DFT results

formula & symmetry & theory & remark & net magnetic moment per f.u. [μB] \\
\hline
chalcopyrite TlAgS$_2$ & - & r2SCAN+rVV10 & - & 0.00 \\
Ta4SiTe4 & I4/mmm & r2SCAN+rVV10 & - & 0.00 \\
Co$_2$PtNi & Pmmm, #47 & revTPSS & another spin order may be lower & 4.78 \\
SrMnPdGe2 & I-4m2 & r2SCAN meta-GGA & - & 0.00 \\
Sc$_3$Co$_2$Sn$_4$ & C2/m, #12 & r2SCAN meta-GGA & - & 0.00 \\
UCuP$_2$ & P4/nmm, #129 & OFR2 & another spin order may be lower & 2.20 \\
CsYMo$_2$O$_8$ & P$\bar{3}$m1, #164 & HSE06 hybrid DFT & - & 0.00 \\
NdAgOS & P4/nmm, #129 & HSE06 hybrid DFT & 4f moments left out & 0.00 \\
Cu$_2$CoBr$_4$ & I$\bar{4}$2m, #121 & r2SCAN meta-GGA & other calculations of this phase find no net moment & 3.00 \\
Tl$_2$Mn$_3$Se$_6$ & C2/m, #12 & r2SCAN meta-GGA & - & 11.03 \\
PtNi & R-3m & WC & - & 0.99 \\
Rb$_2$VI$_4$Cl$_2$ & C2/m, #12 & r2SCAN+U+rVV10 & - & 0.00 \\